Calculated properties

At the PET-MAD-S 1.6 (machine-learned potential) level, ordered Zr0.5Ti0.5O2 (I-4m2, tetragonal) shows a unit cell volume (12 atoms) of 154.2 Å³.